Calculated properties

With r2SCAN meta-GGA, we obtain for SrNi₆Ga₁₂ (R3̄m, #166) a closest Ni–Ga contact distance of 2.37 Å and a closest Sr–Ga contact distance of 3.22 Å.
With r2SCAN+rVV10, we obtain for C₅H₁₄AsF₃O₂P₂ (P1̄, #2) a closest C–H contact distance of 1.09 Å, a closest P–O contact distance of 1.51 Å and a closest As–F contact distance of 1.76 Å.
Calculations on Pa₆P₂Te₃S (C2/m, #12) with r2SCAN+rVV10 yield a closest Pa–S contact distance of 2.72 Å, a closest Pa–P contact distance of 2.73 Å and a closest Pa–Te contact distance of 3.13 Å.
With r2SCAN+rVV10, we obtain for La₂Bi₂TeSe (P4mm, #99) a minimum Bi–Bi interatomic distance of 3.13 Å, a closest La–Te contact distance of 3.19 Å and a closest La–Se contact distance of 3.20 Å.
With r2SCAN meta-GGA, we obtain for Sc₂Rh₃Ga₂ (C2/m, #12) a closest Rh–Ga contact distance of 2.49 Å and a closest Sc–Rh contact distance of 2.69 Å.
Calculations on RbPo (Pbam, #55) with r2SCAN+rVV10 yield a minimum Po–Po interatomic distance of 3.06 Å and a minimum Rb–Rb interatomic distance of 3.56 Å.
With r2SCAN meta-GGA, we obtain for TiNb₁₄Sn (P4/mmm, #123) a minimum Nb–Nb interatomic distance of 2.80 Å, a closest Ti–Nb contact distance of 2.86 Å and a closest Nb–Sn contact distance of 2.94 Å.
Calculations on CeTaN₂S (P4mm, #99) with r2SCAN meta-GGA yield a closest Ta–N contact distance of 2.04 Å, a closest Ta–S contact distance of 2.37 Å and a closest Ce–N contact distance of 2.39 Å.
Calculations on PmRhH₆ (R3̄m, #166) with r2SCAN meta-GGA yield a closest Rh–H contact distance of 1.63 Å and a closest Pm–H contact distance of 2.50 Å.
Calculations on Na3InCl6 (P-31c) with r2SCAN+rVV10 yield a closest In–Cl contact distance of 2.53 Å and a closest Na–Cl contact distance of 2.73 Å.
Calculations on FrCmCl4 (P-1) with r2SCAN+rVV10 yield a dNN(Cm–Cl) of 2.69 Å and a closest Fr–Cl contact distance of 3.42 Å.
With r2SCAN+U, we obtain for TlCoTc₂O₈ (C2/m, #12) a closest Tc–O contact distance of 1.72 Å, a closest Co–O contact distance of 1.98 Å and a closest Tl–O contact distance of 2.86 Å.
Calculations on YWC₂ (Pnma, #62) with r2SCAN meta-GGA yield a closest W–C contact distance of 2.02 Å and a closest Y–C contact distance of 2.46 Å.
With r2SCAN meta-GGA, we obtain for Cu5AuZn2 (Pbam) a closest Cu–Zn contact distance of 2.52 Å, a minimum Cu–Cu interatomic distance of 2.54 Å and a closest Cu–Au contact distance of 2.62 Å.
Calculations on K₂U₃SnS₈ (R3m, #160) with r2SCAN+rVV10 yield a closest Sn–S contact distance of 2.63 Å, a closest U–S contact distance of 2.63 Å and a closest K–S contact distance of 3.02 Å.
With r2SCAN meta-GGA, we obtain for Ti3PSe3 (I4132) a closest Ti–P contact distance of 2.43 Å and a closest Ti–Se contact distance of 2.57 Å.